PET-OMat-S (machine-learned potential) gives Li3TaO4 (space group P-421m) a unit cell volume of 158.2 Å³, a number of atoms in the cell of 16 and a volume per atom of 9.884 Å³.